{"formula": "CaRuO3", "sg": "Pnma", "xc": "DFT (r2SCAN)", "rms displacement of O along the a axis at 298 K [Å]": 0.078, "r.m.s. amplitude of vibration of oxygen parallel to the b axis at 298 K [Å]": 0.079, "√⟨u_c²⟩ of O at 298 K [Å]": 0.078}
{"formula": "Zr2CoZn16", "sg": "R3m", "xc": "DFT (r2SCAN)", "E_form [eV per atom]": -0.2}
{"formula": "Pr2Er3Se6", "sg": "C2/m", "xc": "r²SCAN with the coupling to phonons", "Sommerfeld constant γ from r2SCAN [mJ/(mol K²)]": 14.11}
{"formula": "MgSnAsP", "sg": "I212121", "case": "substitutional O impurity at the P site, in the growth that favours it most", "xc": "r²SCAN+rVV10 with HSE06 band edges", "defect formation energy at mid-gap [eV]": 2.78}
{"formula": "Fm-3m Au(110) on I23 Bi12SiO20(110)", "xc": "r²SCAN+rVV10", "shortest interfacial contact distance [Å]": 2.28, "interfacial dipole energy [eV]": 1.24}
{"formula": "CsSm2Ag3Te5", "sg": "Cmcm", "xc": "r²SCAN+rVV10", "F_vib(50 K) [meV/atom]": 15, "F_vib(100 K) [meV/atom]": 6, "F_vib(200 K) [meV/atom]": -27, "F_vib(298 K) [meV/atom]": -72, "F_vib(600 K) [meV/atom]": -255, "F_vib(1000 K) [meV/atom]": -557}
{"formula": "BaGdFe2O5", "sg": "Pmma", "xc": "r²SCAN+U", "energy above the convex hull [meV/atom]": 12, "mass density [g cm⁻³]": 6.78}
{"formula": "wurtzite ZnO", "case": "substitutional Ge impurity at the O site", "xc": "the study of a defect (r²SCAN, along one configuration coordinate)", "full width at half maximum of the defect emission at 300 K [eV]": 0.73}
{"formula": "SrPt4Si4", "sg": "I4/m", "xc": "DFT (r2SCAN)", "ε_1 at 633 nm": 13, "ε″(633 nm)": 8.9}
{"formula": "amorphous Al0.42Ba0.35Si0.23O1.44", "xc": "r²SCAN+rVV10", "remark": "a learned potential made the glass", "ρ [g cm⁻³]": 3.922, "elastic modulus [GPa]": 64.032, "avg. CN of cations": 5.190, "mean bond distance [Å]": 2.250, "formation energy [eV per atom]": -3.230}
{"formula": "Zn2MoO4(TeO3)", "sg": "P21", "case": "interstitial H", "xc": "r²SCAN with HSE06 band edges", "zero-phonon line for hole capture in charge state 0 [eV]": 3.47, "lattice reorganization energy λ (h⁺ capture, initial q = 0) [eV]": 0.92, "mean energy of the phonons coupled to hole capture by a centre of charge 0 [meV]": 78, "Huang–Rhys factor S (lower bound, hole capture, q = 0)": 11.7, "classical barrier ΔE_b for non-radiative hole capture in the 0 charge state [eV]": 1.78, "emission peak energy for radiative hole capture in charge state 0 [eV]": 2.55}
{"formula": "RuIrNi2Al4", "sg": "R-3m", "case": "substitutional Cu impurity at the Ir site, 1 in 4", "xc": "r²SCAN-L", "remark": "doubtful: it includes the strain energy of another functional's geometry", "ΔE_sub [eV]": 1.3}
{"formula": "Cr2GaC", "sg": "P63/mmc", "xc": "DFT (r2SCAN)", "volume-normalised absorption cross-section of a small spherical particle in water over 400–700 nm [μm²/μm³]": 13, "volume-normalised absorption cross-section of a small spherical particle in water over 700–1350 nm [μm²/μm³]": 4.6}
{"formula": "Lu3YC3", "sg": "R3c", "case": "temperature: 300", "xc": "Boltzmann equation in r²SCAN", "BTE-calculated mean phonon thermal conductivity κ_ph at 300 K using the r²SCAN functional [W/(m K)]": 4.36, "worst-direction phonon thermal conductivity k_ph at 300 K (Boltzmann transport, r2SCAN) [W/(m K)]": 4.02, "ratio of κ_L in the most conductive direction to that in the least conductive at 300 K (Boltzmann transport, r²SCAN)": 1.26, "r2SCAN Boltzmann-equation mean phonon linewidth relative to frequency at 300 K [%]": 1.58, "off-diagonal fraction κ_OD/κ_L at 300 K (BTE, r2SCAN) [%]": 8.05}
{"formula": "LiFe4N4", "sg": "I4/m", "case": "double counting: fixed, bands: r2scan, kelvin: 600", "xc": "r²SCAN+DMFT at 600 K with a fixed double counting", "magnetic-ion contribution to the states at the poorer edge of the DMFT gap (0 if there is no gap or a wide band sets it) [%]": 0.00}
{"formula": "Ag2Mg2In2TeSe5", "sg": "P1", "xc": "PET-OMat-S (machine-learned potential)", "bulk modulus B_0 [GPa]": 41}
{"formula": "P63/mmc Ru(10-10) on I4/mmm K2MgH4(001)", "xc": "r²SCAN+rVV10", "shortest interfacial contact distance [Å]": 1.72, "interfacial dipole energy [eV]": 4.18}
{"formula": "Zr6RuTe2", "sg": "P-62m", "xc": "DFT (r2SCAN)", "remark": "has imaginary modes; without LO-TO splitting", "highest phonon wavenumber at q = 0 (without LO–TO splitting) [cm^-1]": 222}
{"formula": "CoIr2Zn", "sg": "R3m", "xc": "r²SCAN + spin-orbit coupling", "μ_orb of Co (spins ∥ c) [Bohr magnetons]": 0.106}
{"formula": "SrRh3Si2", "sg": "P6/mmm", "xc": "DFT (r2SCAN)", "width of the energy range where the principal components of Re ε differ in sign [eV]": 0.00, "absorptive part ε_2 of the interband dielectric function averaged from 800 to 2500 nm": 18}
{"formula": "K2Tb2ZrSe6", "sg": "C2/m", "xc": "r²SCAN+rVV10 shifted to the HSE06 gap", "long-wavelength refractive index": 2.41, "high-frequency dielectric constant": 5.82, "optical constant n at 589 nm": 2.67, "optical anisotropy Δn in the long-wavelength limit": 0.236, "Δn at 589 nm": 0.385, "direct absorption onset at α = 1 μm⁻¹ [eV]": 2.81}
{"formula": "Co3AsO8", "sg": "C2/m", "xc": "hybrid DFT (HSE06)", "computed band gap [eV]": 2.6}
{"formula": "PdSn on ZnO(0001)", "xc": "DFT (r2SCAN)", "areal energy density of the interface [J m⁻²]": 1.44}
{"formula": "F-43m GaN(110) on top of Fm-3m NaF(100), fit 2", "xc": "r²SCAN+rVV10", "ideal work of separation [J m⁻²]": 0.525, "shortest interfacial contact distance [Å]": 1.98, "interfacial dipole energy [eV]": 1.80}
{"formula": "Pb2Ti3O8", "sg": "C2/m", "xc": "r²SCAN+rVV10", "remark": "without LO-TO splitting", "highest phonon wavenumber at q = 0 (without LO–TO splitting) [cm^-1]": 684}
{"formula": "Sc2SnSb2S8", "sg": "C2/m", "xc": "HSE06+D3", "computed minimum direct band gap [eV]": 1.39, "computed band gap including spin-orbit coupling [eV]": 1.36, "mass density [g cm⁻³]": 3.74, "energy relative to competing phases [meV/atom]": 67}
{"formula": "BaZr(BO3)2", "sg": "R-3c", "xc": "hybrid DFT (HSE06)", "computed band gap [eV]": 6.0}
{"formula": "RuRhAlSi", "sg": "F-43m", "case": "neutral vacancy on the Al sublattice, 32-atom cell", "xc": "vdW-DF-cx", "N(E) within ~0.4 eV of E_F [states/eV per atom]": 0.176}
{"formula": "ordered SrPt2In0.5Al1.5", "sg": "P-4m2", "xc": "DFT (r2SCAN)", "cell volume per atom [Å3/atom]": 21}
{"formula": "Cd2GeSe4", "sg": "P1", "xc": "MACE-MPA-0 (machine-learned potential)", "E_form [eV per atom]": -0.4}
{"formula": "ordered Hf0.5Zr0.5NiCuAl", "sg": "P-4m2", "xc": "DFT (r2SCAN)", "distance between the nearest copper and aluminum atoms [Å]": 2.63, "distance between the nearest hafnium and copper atoms [Å]": 2.63, "distance between the nearest hafnium and nickel atoms [Å]": 2.64, "distance between the nearest nickel and aluminum atoms [Å]": 2.64, "distance between the nearest zirconium and nickel atoms [Å]": 2.66}
{"formula": "MnCo4Ge6", "sg": "I-42m", "xc": "DFT (r2SCAN)", "mean Bader effective charge Q_B of Mn [e]": 0.91, "mean Bader effective charge Q_B of Co [e]": -0.36, "mean Bader effective charge Q_B of Ge [e]": 0.09}